| Crystal | Symmetry | Method | Ge-site bond length averaged over the 5 nearest neighbours [Å] |
|---|---|---|---|
| GeS | P2_1/m, monoclinic | r²SCAN+rVV10 | 2.765 |